Al₄CuAg in P4/mmm
functional: GGA-PBEsol
conventional cell volume: 101.7 Å³
number of formula units Z: 1
volume per atom: 16.96 Å³

LuEuS₂ in R3̄m
functional: r²SCAN
unit cell volume (hexagonal axes): 262.0 Å³
number of formula units Z: 3

AgBaP in P6₃/mmc
functional: r2SCAN+rVV10
unit cell volume (Z = 2): 154.3 Å³
volume per atom: 25.71 Å³

Mn2IrCo2PdGa2 in Pmmm
functional: r²SCAN
unit cell volume: 105.1 Å³
number of formula units Z: 1

GeSiO4 in P21/c
functional: SevenNet-0+D3(BJ) (machine-learned potential)
unit cell volume: 104.2 Å³
number of formula units Z: 2

Ta₂SrSnO₆ in P4/mmm
functional: MACE-MPA-0 (machine-learned potential)
conventional cell volume: 134.1 Å³
number of formula units Z: 1
volume per atom: 13.41 Å³

Ti₄HfN₄ in I4/m
functional: r2SCAN+rVV10
volume of the unit cell: 195.8 Å³
number of formula units Z: 2

Mg4ZrAg5 in P4/mmm
functional: r²SCAN
conventional cell volume: 184.3 Å³
number of atoms in the cell: 10
volume per atom: 18.43 Å³

Au₃Ta in P4/mmm
functional: PBEsol+SOC
unit cell volume: 67.62 Å³
number of formula units Z: 1

Co3Ni in P63/mmc
functional: GGA-PBEsol
volume of the conventional unit cell (8 atoms): 82.96 Å³
volume per atom: 10.37 Å³

titanium disulfide in R3̄m
functional: r2SCAN+rVV10
cell volume (hexagonal axes): 190.4 Å³
number of atoms in the cell: 9
volume per atom: 21.16 Å³

WSb14O24 in P1
functional: HSE
volume of the conventional unit cell: 760.1 Å³
number of formula units Z: 1
volume per atom: 19.49 Å³

Tl2MgGeS4 in I-42m
functional: SCAN+rVV10
cell volume (16 atoms): 382.8 Å³

Al₆Si₅ in R3̄c
functional: HSE
volume of the conventional unit cell (hexagonal axes, Z = 6): 1260 Å³

Tm6FeSb2 in P-62m
functional: r2SCAN+rVV10
volume of the conventional unit cell (Z = 1): 228.4 Å³
volume per atom: 25.38 Å³

WGeSiO₆ in P2
functional: MACE-MPA-0 (machine-learned potential)
unit cell volume (Z = 1): 157.3 Å³

LaAg2 in P6/mmm
functional: GGA-PBEsol
unit-cell volume: 70.23 Å³
number of formula units Z: 1
volume per atom: 23.41 Å³

CdCu₇ in Fm3̄m
functional: r²SCAN
unit cell volume: 400.2 Å³
number of formula units Z: 4

PdK₂H₃ in Cmcm
functional: r2SCAN+rVV10
unit cell volume (24 atoms): 414.5 Å³

C₈H₄N₂ in P2₁/c
functional: HSE06+D3
cell volume (28 atoms): 319.6 Å³

Ga₂SeS in Cm
functional: rev-vdW-DF2
unit cell volume (8 atoms): 185.3 Å³

Zn₂CaN₂ in P3̄m1
functional: r2SCAN+rVV10
unit cell volume: 60.75 Å³
number of formula units Z: 1
volume per atom: 12.15 Å³

cubic silicon pyrophosphate in Pa3̄
functional: optB86b-vdW
cell volume V: 453.2 Å³
number of atoms in the cell: 40

Zn₃CdSe₄ in I4̄2m
functional: LDA
unit cell volume: 364.1 Å³
number of formula units Z: 2